DFT results

Task: estimate the PBEsol result for Ge<sub>2</sub>Sn<sub>2</sub>S<sub>3</sub>Te (Cm).
Answer: volume of the conventional unit cell 374.9 Å³ and number of formula units Z 2

Task: estimate the PET-OMat-S (machine-learned potential) result for CsAgCl2 (Cmcm).
Answer: volume of the unit cell 504.6 Å³ and number of atoms in the cell 16

Task: estimate the r2SCAN+rVV10 result for MoTeSe (P-3m1).
Answer: conventional cell volume 139.0 Å³, number of formula units Z 2 and volume per atom 23.17 Å³

Q: What does PET-OMat-S (machine-learned potential) give for MnFe2O4 (F-43m)?
A: The cell volume V is 653.7 Å³, the number of atoms in the cell is 56 and the volume per atom is 11.67 Å³.